Simulation summary

Q: What does DFT (r2SCAN) give for the (0001) facet of O₆Ti₂W [#162] (half a plane of W termination above 3 O)?
A: The isotropic surface stress f (tensile positive) is -4.5 N/m.

Q: What does DFT (r2SCAN) give for the (001) facet of SbScY [#129] (Y termination above Sb)?
A: The isotropic surface stress f (tensile positive) is 0.4 N/m.

Task: estimate the r2SCAN+U result for the (001) facet of CrF₆Nb [#139] (F termination above CrNbF₄).
Answer: isotropic surface stress f (tensile positive) 1.2 N/m

Q: What does r2SCAN+rVV10 give for the (401) facet of In₄SSe₅ [#12] (half a plane of Se₂S termination above In)?
A: The isotropic surface stress f (tensile positive) is 0.1 N/m.